DFT results

MnCaSiO4 (space group Pnma, No. 62), T = 600 K by r²SCAN+U => phonon frequency below which 50% of the heat is carried 65 cm⁻¹, phonon frequency below which 90% of the heat is carried 273 cm⁻¹
Al2Pt3Ca (space group P6/mmm, No. 191) by DFT (r2SCAN) => bulk modulus B_0 147 GPa
AgRuSc2 (space group Fm-3m, No. 225) by DFT (r2SCAN) => elastic modulus c11 168 GPa, elastic modulus c12 98.4 GPa, elastic modulus c44 45.3 GPa
wurtzite aluminum nitride, lithium–vacancy defect pair (Li_Al–Vac_N) by DFT (r2SCAN) => complex binding energy for (Li_Al–Vac_N)^+2 from Li_Al^0 + Vac_N^+2 (positive means attraction) 2.58 eV, complex binding energy for (Li_Al–Vac_N)^+1 from Li_Al^0 + Vac_N^+1 (positive means attraction) 3.10 eV, complex binding energy for (Li_Al–Vac_N)^0 from Li_Al^-1 + Vac_N^+1 (positive means attraction) 2.44 eV, complex binding energy for (Li_Al–Vac_N)^-1 from Li_Al^-2 + Vac_N^+1 (positive means attraction) 2.24 eV, complex binding energy for (Li_Al–Vac_N)^-2 from Li_Al^-2 + Vac_N^0 (positive means attraction) 1.01 eV
Cu2ZnO4 (space group I41/amd) by r²SCAN shifted to the HSE06 gap => calculated absorption onset energy minus bandgap 0.20 eV, direct absorption onset at α = 10 μm⁻¹ 2.82 eV, α_dir(589 nm) 0.00 per μm, ideal solar cell efficiency η (thickness L = 0.5 μm, direct absorption) 12.3 %
Zn7CdTe8 (space group P3m1, No. 156) by HISS => calculated widest DOS gap near the Fermi level E_F 2.248 eV, calculated energy gap between occupied and unoccupied states 2.248 eV
Li8N2Te (space group I41md, No. 109), tellurium-site phosphorus, 1 in every 4 substituted by optPBE-vdW (remark: doubtful: the moment doesn't fit the electron count, so bands are partly filled on this k-mesh) => calculated widest DOS gap near the Fermi level E_F 2.511 eV, calculated energy gap between occupied and unoccupied states 0.000 eV
CaAl4O7 (space group C2/c) by DFT (r2SCAN) => elastic modulus c44 62.1 GPa, elastic modulus c55 45.5 GPa, elastic modulus c66 33.3 GPa, elastic modulus c15 17.8 GPa, elastic modulus c25 3.2 GPa, elastic modulus c35 -21.6 GPa
CuMoHf (space group P4/nmm, No. 129) by PET-OMat-S (machine-learned potential) => polycrystalline shear modulus in the Voigt-Reuss-Hill approximation 74.49 GPa, Hill Young's modulus E_H 193.8 GPa, elastic constant C11 255.8 GPa, elastic constant C12 118.1 GPa, elastic constant C13 113.3 GPa, elastic constant C33 258.6 GPa
ScRh6Ir (space group P4/mmm) by DFT (r2SCAN) => Sc 3d PDOS at E_F (states/eV/Sc atom) 0.32, Rh 4d PDOS at E_F (states/eV/Rh atom) 0.92, Ir 5d PDOS at E_F (states/eV/Ir atom) 1.68
Rh2O3(II)-type aluminium oxide, aluminum vacancy defect by r²SCAN with HSE06 band edges => number of unpaired electrons (q = -2) 1, number of unpaired electrons (q = -3) 0.00
TlMnF4 (space group C2/c) by r²SCAN+U => phonon cutoff frequency 672 cm⁻¹, highest zone-centre LO frequency 659 cm⁻¹, arithmetic mean of the phonon frequencies 237 cm⁻¹, Debye temperature from the mean lattice vibrational frequency 454 K, largest phonon band gap 63 cm⁻¹, energy of zero-point lattice vibrations 44.0 meV atom⁻¹
HgAg2SiSeS3 (space group Cm, No. 8) by HSE06 + SOC => undoped Seebeck coefficient along the best-conducting direction at 900 K -320 uV/K, thermopower S at 900 K (undoped, direction of second-highest electrical conductivity) -600 uV/K, thermoelectric power of the undoped crystal along its least conducting principal axis at 900 K -683 uV/K
SnPdK2S4 (space group I4/mcm, No. 140) by r²SCAN+rVV10 => density 3.74 g/cm^3, signed distance to the hull of all other phases (positive above) 1 meV atom⁻¹, energy of cohesion 3.69 eV/atom
Zn3CoMg2 (space group R-3m, No. 166) by SCAN+rVV10 => N(E) within ~0.2 eV of E_F 0.487 states/eV per atom
PtNdSb (space group P63mc, No. 186) by DFT (r2SCAN) => heat of formation -1.26 eV/atom
MnBa2B2O6 (space group C2/m, No. 12), non-spin-polarized by DFT (r2SCAN) => density 5.577 g/cm^3, average nearest-neighbor distance 1.692 Å
AgMgLa2 (space group P4/mmm, No. 123) by DFT (r2SCAN) => absorptive part of the interband relative permittivity at 0.5 eV 55, absorptive part of the interband relative permittivity at 0.75 eV 41, absorptive part of the interband relative permittivity at 1 eV 30, absorptive part of the interband relative permittivity at 1.25 eV 26, absorptive part of the interband relative permittivity at 1.5 eV 24, absorptive part of the interband relative permittivity at 2 eV 13
titanium nitride fluoride (TiNF) (space group Pmmn, No. 59), T = 300 K by r²SCAN+rVV10 => median heat-carrier speed in the least thermally conductive direction 2.6 km s⁻¹, median lifetime of phonons carrying heat along the worst-conducting direction 23 ps
Fe6OF11 (space group Amm2, No. 38) by r²SCAN+U => G-modulus 34.5 GPa, Young's modulus (Y) 94.1 GPa, lateral contraction ratio ν 0.36, density 4.31 g/cm^3, bulk modulus 114 GPa, A^U 2.0
Sr2ZnAl7 (space group P4mm) by DFT (r2SCAN) => heat of formation -0.29 eV/atom
MgP2 (space group Cmce, No. 64), n-type carriers by HSE06 + SOC => S at carrier concentration 1e+18 cm⁻³ and T = 300 K -291 uV/K, S at carrier concentration 1e+19 cm⁻³ and T = 300 K -121 uV/K, S at carrier concentration 1e+20 cm⁻³ and T = 300 K -52 uV/K
La2O4 (space group Amm2, No. 38) by DFT (r2SCAN) => elastic modulus c44 35.5 GPa, elastic modulus c55 49.7 GPa, elastic modulus c66 52.4 GPa
P63/mmc GaS(0001) on I4/mmm Ca2ZnN2(001) by r²SCAN+rVV10 with HSE06 band edges => barrier height for holes going from GaS to Ca2ZnN2 -1.59 eV, barrier height for electrons going from Ca2ZnN2 to GaS -0.91 eV
weberite-type calcium pyroantimonate, hole carriers by HSE06 + SOC => S at carrier concentration 1e+18 cm⁻³ and T = 300 K 670 uV/K, S at carrier concentration 1e+19 cm⁻³ and T = 300 K 472 uV/K, S at carrier concentration 1e+20 cm⁻³ and T = 300 K 279 uV/K, S at carrier concentration 1e+21 cm⁻³ and T = 300 K 113 uV/K
InPtZrLi (space group P4/nmm, No. 129) by mTASK => calculated energy gap 0.00 eV
BaGe(AsO4)2 (space group C2/m) by DFT (r2SCAN) => phonon cutoff frequency 965 cm⁻¹, highest zone-centre LO frequency 965 cm⁻¹, arithmetic mean of the phonon frequencies 405 cm⁻¹, Debye temperature from the mean lattice vibrational frequency 777 K, largest phonon band gap 142 cm⁻¹, energy of zero-point lattice vibrations 75.3 meV atom⁻¹
GaRuCa2N (space group P4/mmm, No. 123) by DFT (r2SCAN) => σ_abs/V for a small spherical nanoparticle in water at λ = 400–700 nm 24 μm²/μm³, σ_abs/V for a small spherical nanoparticle in water at λ = 700–1350 nm 5.1 μm²/μm³
Lu2CuS2O14Te2 (space group P-1, No. 2) by DFT (r2SCAN) => elastic modulus c11 139 GPa, elastic modulus c12 32.0 GPa, elastic modulus c13 36.3 GPa, elastic modulus c22 76.3 GPa, elastic modulus c23 31.2 GPa, elastic modulus c33 63.2 GPa
Sn3PtSr (space group I4mm, No. 107) by DFT (r2SCAN) (remark: metallic, and in good metals electrons carry most of the heat) => K/μ 3.15, v_l 3.52 km s⁻¹, transverse elastic wave velocity v_t 1.66 km s⁻¹, v_m 1.87 km s⁻¹, T_D 187 K, κ_ph,min 0.43 W/mK
Cu11Sb3 (space group Amm2, No. 38) by DFT (r2SCAN) => width of the hyperbolic region 0.00 eV, mean imaginary dielectric constant ε₂ due to interband transitions at wavelengths of 800 to 2500 nm 47
antifluorite magnesium silicide by DFT (r2SCAN) => mean net atomic charge of Mg from Bader analysis 1.56 e, mean net atomic charge of Si from Bader analysis -3.11 e